Simulation summary

Cs2NaAlAs2 (space group Ibam); PBE; cell volume V (Z = 4) 780.5 Å³; volume per atom 32.52 Å³